formula & symmetry & functional & result \\
\hline
Ca2AgGa2 & C2/m & r2SCAN & Ca 3d partial density of states at the Fermi level per eV per Ca atom 0.40; Ag 4d partial density of states at the Fermi level per eV per Ag atom 0.063; Ga 4s partial density of states at the Fermi level per eV per Ga atom 0.027; Ga 4p partial density of states at the Fermi level per eV per Ga atom 0.71 \\
Ag5Br4Cl2 & #12 & r2SCAN+rVV10 & Ag 4d partial density of states at the Fermi level per eV per Ag atom 0.52; Br 4p partial density of states at the Fermi level per eV per Br atom 0.86; Cl 3p partial density of states at the Fermi level per eV per Cl atom 0.37 \\
La2Rh2In & #71 & r2SCAN & La 5d partial density of states at the Fermi level per eV per La atom 0.66; La 4f partial density of states at the Fermi level per eV per La atom 0.078; Rh 4d partial density of states at the Fermi level per eV per Rh atom 0.46; In 5s partial density of states at the Fermi level per eV per In atom 0.048; In 5p partial density of states at the Fermi level per eV per In atom 0.67 \\
YbThGe2O7 & C2 & r2SCAN & O 2p partial density of states at the Fermi level per eV per O atom 0.003 \\
Sr3Ir2In3 & #12 & r2SCAN & Sr 4d partial density of states at the Fermi level per eV per Sr atom 0.22; Ir 5d partial density of states at the Fermi level per eV per Ir atom 0.56; In 5s partial density of states at the Fermi level per eV per In atom 0.036; In 5p partial density of states at the Fermi level per eV per In atom 0.41 \\
La2Rh4Ge3P & #115 & r2SCAN & La 5d partial density of states at the Fermi level per eV per La atom 0.61; La 4f partial density of states at the Fermi level per eV per La atom 0.063; Rh 4d partial density of states at the Fermi level per eV per Rh atom 0.38; Ge 4s partial density of states at the Fermi level per eV per Ge atom 0.031; Ge 4p partial density of states at the Fermi level per eV per Ge atom 0.38; P 3p partial density of states at the Fermi level per eV per P atom 0.16 \\
Ta2W5Mo5 & #12 & r2SCAN & Ta 5d partial density of states at the Fermi level per eV per Ta atom 0.30; W 5d partial density of states at the Fermi level per eV per W atom 0.34; Mo 4d partial density of states at the Fermi level per eV per Mo atom 0.37 \\
TaNi7P2 & #139 & r2SCAN & Ta 5d partial density of states at the Fermi level per eV per Ta atom 1.52; Ni 3d partial density of states at the Fermi level per eV per Ni atom 0.62; P 3p partial density of states at the Fermi level per eV per P atom 0.41 \\
Rb2MgV3F12 & #12 & r2SCAN+U & V 3d partial density of states at the Fermi level per eV per V atom 1.40; F 2p partial density of states at the Fermi level per eV per F atom 0.042 \\
LaPd4P2 & P42/mnm & r2SCAN & La 5d partial density of states at the Fermi level per eV per La atom 0.74; La 4f partial density of states at the Fermi level per eV per La atom 0.13; Pd 4d partial density of states at the Fermi level per eV per Pd atom 0.66; P 3p partial density of states at the Fermi level per eV per P atom 0.84 \\
YbAuIn & #189 & r2SCAN & Yb 5d partial density of states at the Fermi level per eV per Yb atom 0.71; Yb 4f partial density of states at the Fermi level per eV per Yb atom 1.19; Au 5d partial density of states at the Fermi level per eV per Au atom 0.080; In 5s partial density of states at the Fermi level per eV per In atom 0.038; In 5p partial density of states at the Fermi level per eV per In atom 0.60 \\
Zr2CuAs & #11 & r2SCAN & Zr 4d partial density of states at the Fermi level per eV per Zr atom 1.07; Cu 3d partial density of states at the Fermi level per eV per Cu atom 0.18; As 4s partial density of states at the Fermi level per eV per As atom 0.010; As 4p partial density of states at the Fermi level per eV per As atom 0.073 \\
Ti4Ta2NbMo2 & #2 & r2SCAN & Ti 3d partial density of states at the Fermi level per eV per Ti atom 1.22; Ta 5d partial density of states at the Fermi level per eV per Ta atom 0.79; Nb 4d partial density of states at the Fermi level per eV per Nb atom 1.02; Mo 4d partial density of states at the Fermi level per eV per Mo atom 0.57 \\
La3AuC & #11 & r2SCAN & La 5d partial density of states at the Fermi level per eV per La atom 1.03; La 4f partial density of states at the Fermi level per eV per La atom 0.091; Au 5d partial density of states at the Fermi level per eV per Au atom 0.072; C 2p partial density of states at the Fermi level per eV per C atom 0.20 \\
RbPtWO6 & Imma & r2SCAN & Pt 5d partial density of states at the Fermi level per eV per Pt atom 0.75; W 5d partial density of states at the Fermi level per eV per W atom 0.042; O 2p partial density of states at the Fermi level per eV per O atom 0.30 \\
ScNiIr2 & #123 & r2SCAN & Sc 3d partial density of states at the Fermi level per eV per Sc atom 0.40; Ni 3d partial density of states at the Fermi level per eV per Ni atom 0.57; Ir 5d partial density of states at the Fermi level per eV per Ir atom 0.75 \\